Simulation summary

Lu8Y7TiO18(O2)7 (#1), (1-11) surface plane
functional: r²SCAN
remark: may be polar
surface energy γ: 1.1 J m-2

AlIr2O6 (#150), (10-11) surface plane
functional: r²SCAN
surface energy γ: 2.0 J m-2

LiTl2GaF6 (#225), (111) surface plane
functional: r²SCAN
remark: may be polar
surface energy γ: 0.5 J m-2

ZrTiC (#12), (201) surface plane
functional: r²SCAN
surface energy γ: 1.9 J m-2

Ni3Ga (#221), (111) surface plane
functional: r²SCAN
surface energy γ: 1.8 J m-2

Pt2Ga3Si (#224), (211) surface plane
functional: r²SCAN
surface energy γ: 1.2 J m-2

CsNb(PO4)2 (C2/m), (11-2) surface, ending in 2 O over O
functional: r²SCAN
surface energy γ: 0.6 J m-2

YRu2 (#194), (11-22) surface plane
functional: r²SCAN
surface energy γ: 2.0 J m-2

Cs2Hg3Sn2 (#199), (100) surface plane
functional: r²SCAN
surface energy γ: 0.2 J m-2

La2ZnO4 (#64), (111) surface plane
functional: r2SCAN+rVV10
surface energy γ: 1.1 J m-2

TiO(SO4) (#62), (100) surface plane, top layer O, then S
functional: r²SCAN
surface energy γ: 0.6 J m-2

rutile SnO2 (#136), (110) surface plane
functional: r2SCAN+U
surface energy γ: 1.4 J m-2

Na4Hf3Ti9N16 (#1), (001) surface plane
functional: r²SCAN
surface energy γ: 1.1 J m-2

Ti5V3C2N2 (Cm), (010) surface, 10.2 Å film
functional: LDA
remark: doubtful: it includes the strain energy of another functional's geometry
surface energy γ: 3.0 J m-2

MgHg2Te3 (#36), (010) surface plane, top layer MgHg2Te3, then MgHg2Te3
functional: r2SCAN+rVV10
surface energy γ: 0.3 J m-2

Ni7TiO16 (#164), (10-13) surface plane, no spin
functional: r2SCAN+U+rVV10
surface energy γ: 1.1 J m-2

orthorhombic SrGe2, (010) surface plane
functional: r²SCAN
surface energy γ: 0.6 J m-2

La3SbO7 (#63), (001) surface plane
functional: r²SCAN
surface energy γ: 1.2 J m-2

TiNb3C2As2 (#156), (11-20) surface plane, 8.2 Å film
functional: HSE06
remark: doubtful: it includes the strain energy of another functional's geometry
surface energy γ: 2.5 J m-2

Cu2GaAlS4 (#82), (102) surface plane
functional: r²SCAN
surface energy γ: 0.7 J m-2

FeSi-type OsSi (#198), (100) surface plane, top layer Os, then Si
functional: r²SCAN
surface energy γ: 2.4 J m-2

HfSnO4 (#51), (102) surface plane
functional: r²SCAN
surface energy γ: 1.5 J m-2

La2O3 (#167), (0001) surface plane, 7.7 Å film
functional: PBEsol+D3(BJ)
remark: doubtful: it includes the strain energy of another functional's geometry
surface energy γ: 1.5 J m-2

Rb2CuAuCl6 (#139), (100) surface plane, 3.5 Å film
functional: PET-OMat-S (machine-learned potential)
surface energy γ: 0.1 J m-2

NiIr3Si2 (P-4m2), (210) surface, no spin
functional: r²SCAN
surface energy γ: 2.3 J m-2

ullmannite-type IrSbSe (P213), (100) surface
functional: r2SCAN+rVV10
surface energy γ: 1.4 J m-2

GeAsTe2 (#47), (111) surface plane, top layer a half-occupied layer of GeTe, then AsTe
functional: r2SCAN+rVV10
surface energy γ: 0.3 J m-2

InAlSb2 (Pna21), (100) surface
functional: r2SCAN+rVV10
surface energy γ: 0.6 J m-2

Sc3GaC (#221), (210) surface plane
functional: r²SCAN
surface energy γ: 1.9 J m-2

Ti3MoRh (#107), (105) surface plane
functional: r²SCAN
surface energy γ: 2.2 J m-2

KFePdF6 (#139), (112) surface plane
functional: r2SCAN+U
surface energy γ: 0.6 J m-2

MnFe2Co3 (#123), (103) surface plane
functional: r²SCAN
surface energy γ: 2.7 J m-2